| compound | symmetry | functional | remark | result |
|---|---|---|---|---|
| hexagonal Ge2 Mg1 Ni3 | P6₃/mmc | r2SCAN meta-GGA | - | field gradient Vzz (Mg) -0.22 ×10²¹ V/m²; field gradient's asymmetry (Mg) 0.00; quadrupole coupling size (Mg) 1.05 MHz; highest NQR line (Mg) 0.316 MHz; field gradient Vzz (Ge) 9.55 ×10²¹ V/m²; field gradient's asymmetry (Ge) 0.00 |
| AcMoO4 | I41/a | r2SCAN+U | - | electron density of states mass 4.2 m_e; effective density of conduction states at 300 K 2.2e+20 per cm³; distance to the next conduction band of its spin 0.02 eV; hole mass 9.4 m_e; hole density of states mass 8.6 m_e; effective density of valence states at 300 K 6.4e+20 per cm³ |
| trigonal Hf1 P1 Sb1 Zr1 | P3̄m1 | r2SCAN meta-GGA | - | electrons per atom (filled shells, Hf 5d) 3.2; band centre from the Fermi level (filled shells, Hf 5d) -3.07 eV; electrons per atom (filled shells, Zr 4d) 3.2; band centre from the Fermi level (filled shells, Zr 4d) -2.78 eV; electrons per atom (filled shells, Sb 5s) 1.5; band centre from the Fermi level (filled shells, Sb 5s) -9.82 eV |
| tetragonal Ba1 Pt6 Sb4 | I4̄2m | r2SCAN meta-GGA | - | plasma frequency 3.31 eV; rms Fermi velocity 4.69 ×10⁵ m/s; resistivity times mean free path 22.8 ×10⁻¹⁶ Ω m²; lowest plasma frequency 3.10 eV; highest plasma frequency 3.69 eV; resistivity times mean free path along best axis 19.0 ×10⁻¹⁶ Ω m² |
| tetragonal Ba2 O1 Te1 | P4/nmm | r2SCAN+rVV10 | - | field gradient Vzz (O) -1.38 ×10²¹ V/m²; field gradient's asymmetry (O) 0.00; quadrupole coupling size (O) 0.856 MHz; highest NQR line (O) 0.257 MHz; field gradient Vzz (Te) -1.73 ×10²¹ V/m²; field gradient's asymmetry (Te) 0.00 |
| rocksalt manganese monoxide (100) | - | r2SCAN meta-GGA | on (100), next to Mn | energy of NH3's fragments side by side in r2SCAN 0.90 eV |
| cubic Fe1 Ga1 Mn1 V1 | P4̄3m | DFT (PBEsol) | - | volume 11 Å³ per atom |
| P63/mmc Sm(0001) on C2/m HgCdO2(100) | - | r2SCAN+rVV10 | this method failed a lab check: work of separation | work of separation 4.16 J/m² |